DFT results

At the PET-MAD-S 1.6+D3(BJ) (machine-learned potential) level, AsOF (P21) shows a volume of the unit cell of 99.60 Å³ and a number of atoms in the cell of 6.
According to r²SCAN, BaNi9 (P-3) has a cell volume V of 456.6 Å³ and a number of atoms in the cell of 30.
At the GFN1-xTB (tight binding) level, ordered In0.75Al0.25N (Pm) shows a volume of the conventional unit cell of 255.7 Å³, a number of atoms in the cell of 16 and a volume per atom of 15.98 Å³.
According to MACE-MPA-0 (machine-learned potential), Co3Ni4Sn4 (P3m1) has a cell volume V (Z = 1) of 160.4 Å³.
According to PET-OMAD-S (machine-learned potential), TiNbPdZn (P4mm) has a conventional cell volume of 61.65 Å³, a number of atoms in the cell of 4 and a volume per atom of 15.41 Å³.
At the r²SCAN level, KGd(CO3)F2 (Fddd) shows a unit cell volume of 1704 Å³ and a number of formula units Z of 16.
At the PET-MAD-S 1.6 (machine-learned potential) level, Ga4As3Sb (R3m) shows a cell volume V (hexagonal axes, 24 atoms) of 583.3 Å³ and a volume per atom of 24.30 Å³.
According to PET-OMAD-S (machine-learned potential), SiSn (Imm2) has a unit cell volume of 226.4 Å³ and a number of formula units Z of 4.
According to optB86b-vdW, Pt7Cu (Fm-3m) has a unit-cell volume (32 atoms) of 479.0 Å³.
At the PET-OMAD-S (machine-learned potential) level, K2InBiI6 (Fm-3m) shows a volume of the unit cell (40 atoms) of 1856 Å³.
According to r²SCAN, tetragonal zirconium oxide sulfide has a volume of the unit cell of 82.68 Å³ and a number of formula units Z of 2.
According to r²SCAN+U, LiFeWO4Cl (P21/m) has a volume of the unit cell (Z = 2) of 249.0 Å³.
According to PBEsol, Fe6Pd5Ni (Immm) has a cell volume V (24 atoms) of 307.5 Å³.
According to r²SCAN+rVV10, Ba3Au4Bi2 (C2/m) has a conventional cell volume (Z = 2) of 554.8 Å³ and a volume per atom of 30.82 Å³.
At the r²SCAN level, CuCdV2O6 (Immm) shows a unit cell volume of 397.2 Å³ and a number of atoms in the cell of 40.
According to r²SCAN, FeNi (R-3m) has a unit cell volume (hexagonal axes, 6 atoms) of 67.10 Å³ and a volume per atom of 11.18 Å³.
At the PBE level, rocksalt common salt (Fm-3m) shows a cell volume of 185.0 Å³ and a number of atoms in the cell of 8.
At the HSE06 level, potassium yttrium double tungstate (KYW2O8) (C2/m) shows a volume of the conventional unit cell (48 atoms) of 636.5 Å³.
At the r²SCAN+rVV10 level, AgHgCdInS4 (I-4) shows a volume of the conventional unit cell of 396.0 Å³ and a number of formula units Z of 2.
According to PET-OMAD-S (machine-learned potential), Mg3Ir2RhSn3 (P-62m) has a unit cell volume of 157.6 Å³ and a number of formula units Z of 1.
At the r²SCAN+rVV10 level, germanium-I shows a unit cell volume (8 atoms) of 182.1 Å³ and a volume per atom of 22.76 Å³.
According to SevenNet-l3i5 (machine-learned potential), CaRh2O4 (Fd-3m) has a cell volume V (56 atoms) of 726.6 Å³.
According to r²SCAN, LiTaN2 (P-3m1) has a unit cell volume (8 atoms) of 91.28 Å³.
According to r²SCAN, Li4HgAs2 (C2/m) has a cell volume (28 atoms) of 483.8 Å³ and a volume per atom of 17.28 Å³.
At the WC level, ZrVN2 (P-3m1) (remark: doubtful) shows a unit cell volume of 42.02 Å³ and a number of formula units Z of 1.
At the vdW-DF-cx level, ScInN2 (R-3m) shows a cell volume (hexagonal axes) of 145.3 Å³ and a number of formula units Z of 3.
According to r²SCAN, Nb6VMo (I4/mmm) has a cell volume (16 atoms) of 275.5 Å³.
At the SevenNet-l3i5 (machine-learned potential) level, BeZn2Se2Te (P3m1) shows a conventional cell volume (12 atoms) of 281.5 Å³.
At the r²SCAN level, Cu16Zn8Sn7ReS32 (I-4) shows a volume of the conventional unit cell (Z = 2) of 2515 Å³.
At the PBE+U level, RbNiZn3F9 (P-6c2) shows a volume of the conventional unit cell (Z = 2) of 516.6 Å³.
According to EAM (force field), platinum (Pt) (Fm-3m) has a volume of the unit cell of 60.24 Å³ and a number of atoms in the cell of 4.
At the r²SCAN level, Nb2MnCo2NiSb3 (Imm2) shows a unit cell volume of 313.2 Å³ and a number of formula units Z of 2.